| Crystal | Symmetry | Method | Remark | Result |
|---|---|---|---|---|
| In₅P₄As | Imm2 | PET-OMAD-S (machine-learned potential) | - | volume of the conventional unit cell (20 atoms) 518.9 Å³ |
| Ag2In2GeO6 | C2/m | HSE06 hybrid DFT | - | volume of the conventional unit cell (Z = 2) 322.9 Å³ |
| zinc telluride (ZnTe) | P6₂22 | PBE+D3 | - | volume of the conventional unit cell (6 atoms) 155.8 Å³ |
| TiGeO₄ | I4₁/amd | SCAN+rVV10 | - | volume of the conventional unit cell 250.3 Å³; number of formula units Z 4 |
| FeZnLaO₄ | R3m | PET-OMat-S (machine-learned potential) | - | volume of the conventional unit cell (hexagonal axes) 296.8 Å³; number of atoms in the cell 21 |
| Si₂GeN₄ | I4̄2d | GFN1-xTB (tight binding) | - | volume of the conventional unit cell 305.4 Å³; number of atoms in the cell 28 |
| In₉NiCoK | P6̄m2 | DFT (PBEsol) | - | volume of the conventional unit cell (Z = 1) 276.5 Å³; volume per atom 23.04 Å³ |
| epsilon-SnCu₃ | Pmmn | DFT-LDA | - | volume of the conventional unit cell (Z = 2) 107.3 Å³ |
| Al₂CaAs₂O₇ | R32 | r2SCAN meta-GGA | - | volume of the conventional unit cell (hexagonal axes, 36 atoms) 519.8 Å³; volume per atom 14.44 Å³ |
| iron tungstate (FeWO₄) | P1̄ | DFT (PBEsol) | doubtful: it relaxed to a cell whose proportions differ from the given one's by over 8% | volume of the conventional unit cell 129.6 Å³; number of atoms in the cell 12 |
| Zr₂HfN₂ | Immm | r2SCAN meta-GGA | - | volume of the conventional unit cell 144.1 Å³; number of atoms in the cell 10 |
| PtZrHfN | P6̄m2 | DFT (PBEsol) | - | volume of the conventional unit cell 121.2 Å³; number of formula units Z 2 |
| Co₂W₂Ta | I4/mmm | MACE-MPA-0 (machine-learned potential) | - | volume of the conventional unit cell 142.4 Å³; number of atoms in the cell 10 |
| Zn₃Hg₂S₄Se | Cm | HSE06 hybrid DFT | - | volume of the conventional unit cell 455.6 Å³; number of atoms in the cell 20 |
| C₁₀H₁₅N₃S₈ | P1 | rVV10 | - | volume of the conventional unit cell 457.0 Å³; number of formula units Z 1 |
| cotunnite-type manganese(II) fluoride | - | DFT (PBEsol) | not the ground state | volume of the conventional unit cell (Z = 4) 130.7 Å³; volume per atom 10.89 Å³ |